Simulation summary

Mo₂S₈SnTi (space group P2/m) | HSE06+D3(BJ) | volume 18.9 Å³/atom
HfOTi₂ (space group Cmmm) | DFT (r2SCAN) | shear modulus 107 GPa | Young's modulus 263 GPa | Poisson ratio 0.23 | density 8.31 g/cm³ | hydrostatic bulk modulus 160 GPa | universal anisotropy index 0.11
La₄MgSn₄Zn₃ (space group C2/m) | DFT (r2SCAN) | volume 27.1 Å³/atom
Co₂HfMg (space group P4/mmm) | DFT (r2SCAN) | electrons per atom (filled shells, Hf 5d) 3.4 | band centre from the Fermi level (filled shells, Hf 5d) -2.41 eV | electrons per atom (filled shells, Co 3d) 7.9 | band centre from the Fermi level (filled shells, Co 3d) -1.90 eV
La2Ir4CuAs3 (space group P-4m2) | DFT (PBEsol) | density of states within about 0.4 eV of the Fermi level 0.450 states/eV per atom
hexagonal La(0001) contact to mullite-type Bi₂Al₄O₉(010) | r²SCAN+rVV10 with HSE06 band edges (remark: this method failed a lab check: a barrier's change between two metals on one substrate) | electron barrier 0.00119 eV | hole barrier 3.86 eV
AsSeSn₄Te₂ (space group P2/m) | r²SCAN+rVV10 | mean Bader charge (Sn) 0.74 e | mean Bader charge (As) -0.81 e | mean Bader charge (Te) -0.65 e | mean Bader charge (Se) -0.87 e
As₂Ru₃Ti₂ (space group R3m) | r²SCAN + SOC (remark: The undoped crystal's own electrons and holes change the coefficient by 10 μV/K or more up to 10¹⁸ per cm³ at 600 K and up to 10¹⁹ at 900 K, and the second set's often at heavier doping and lower temperature too. Those values hang on the gap, and on giving electrons and holes the same relaxation time. r2SCAN usually makes a gap too narrow. HSE06 gives these bands a gap of 0.86 eV) | undoped Seebeck coefficient with scattering by density of states (300 K) 783 μV/K | undoped Seebeck coefficient with scattering by density of states (600 K) 410 μV/K | undoped Seebeck coefficient with scattering by density of states (900 K) 293 μV/K
germanium monoxide (space group Pca2₁), Ni on the Ge site (NiGe), growth conditions most conducive to defect formation | r²SCAN+rVV10 with HSE06 band edges | formation energy with Fermi level in mid gap 1.96 eV
cobalt carbodiimide (space group P6₃/mmc), (0001) biaxial strain, ε = -2% | DFT (PBEsol) | lowest optical phonon at the zone centre (negative if imaginary) 85.77 cm⁻¹
CaIrGaSn (space group Cmc21) | DFT (r2SCAN) | permittivity at 633 nm (ε1) -2.8 | permittivity at 633 nm (ε2) 13
K2HZnSbS4 (space group P-1), Sr substituting for K (9-fold site), 1 in 8 | BEEF-vdW | substitution energy -0.12 eV
Ca₃Ir₃Zn (space group Cmcm) | DFT (r2SCAN) | permittivity at 633 nm (ε1) 3.0 | permittivity at 633 nm (ε2) 18
chalcopyrite magnesium germanium arsenide, Ge interstitial (Geᵢ) | r²SCAN with HSE06 band edges (remark: further charges may be stable) | transition level above valence band (+2/+1) 0.75 eV | transition level below conduction band (+2/+1) 0.76 eV | transition level above valence band (+1/0) 0.98 eV | transition level below conduction band (+1/0) 0.53 eV
matlockite-type neodymium oxychloride, Nd interstitial (Ndᵢ) | r²SCAN with HSE06 band edges (remark: 4f levels left out) | transition level above valence band (+3/+2) 3.60 eV | transition level below conduction band (+3/+2) 2.46 eV | transition level above valence band (+2/+1) 3.84 eV | transition level below conduction band (+2/+1) 2.23 eV | transition level above valence band (+1/0) 4.88 eV | transition level below conduction band (+1/0) 1.18 eV
C₉H₂₀Br₄ClN (space group I4̄) | r²SCAN+rVV10 | nearest neighbours (C–H) 1.09 Å | nearest neighbours (C–N) 1.51 Å | nearest neighbours (C–Br) 1.97 Å | nearest neighbours (H–Cl) 2.91 Å
InTi₅Zn₆ (space group Immm) | DFT (r2SCAN) | net magnetic moment 0.00 μB/atom
GeSe₃Si (space group P3̄1m), at 600 kelvin | r²SCAN+rVV10 | frequency below which heat is carried in 100 nm grains (50%) 38 cm-1 | frequency below which heat is carried in 100 nm grains (90%) 90 cm-1
MgRhZr₂ (space group P4mm), [110] axis strained by +1.5%, remaining dimensions unchanged | DFT (r2SCAN) | calculated band gap 0.00 eV
Ti2NbCu2Zn2 (space group C2/m) | DFT (r2SCAN) | field gradient Vzz (Ti) 1.39 ×10²¹ V/m² | field gradient's asymmetry (Ti) 0.79 | quadrupole coupling size (Ti) 8.30 MHz | highest NQR line (Ti) 1.66 MHz | field gradient Vzz (Nb) 1.77 ×10²¹ V/m² | field gradient's asymmetry (Nb) 0.89
Ba₂BiNRh (space group P4/mmm) | r²SCAN+rVV10 | electrons per atom (filled shells, Bi 6p) 4.3 | band centre from the Fermi level (filled shells, Bi 6p) -1.55 eV | electrons per atom (filled shells, N 2p) 4.1 | band centre from the Fermi level (filled shells, N 2p) -3.88 eV
BiCoLi₄O₆ (space group C2) | r²SCAN+U | energy above hull 2 meV/atom | density 5.77 g/cm³ | formation energy with spin-orbit coupling -1.693 eV/atom
AgAu₂Y₃ (space group P4/mmm) | DFT (r2SCAN) | states at Fermi level with spin-orbit coupling 0.51 per eV per atom
Co₂O₁₂Y₅ (space group P1) | r²SCAN+U | formation energy -2.93 eV/atom